Computed values

SrHf2F11 (space group Ibam) by DFT-r2SCAN → mean Sr Bader volume 16.3 Å3, mean Hf Bader volume 9.6 Å3, mean F Bader volume 15.5 Å3
SrCaAu4In2 (space group R-3m) by DFT-r2SCAN → mean Sr Bader volume 19.2 Å3, mean Ca Bader volume 13.5 Å3, mean Au Bader volume 28.6 Å3, mean In Bader volume 21.5 Å3
La₂SbS₅Br (space group Pnma) by DFT-r2SCAN → mean La Bader volume 20.8 Å3, mean Sb Bader volume 22.1 Å3, mean S Bader volume 25.5 Å3, mean Br Bader volume 31.3 Å3
Lu2CoGa8 (space group P4/mmm) by DFT-r2SCAN → mean Lu Bader volume 14.3 Å3, mean Co Bader volume 13.8 Å3, mean Ga Bader volume 18.0 Å3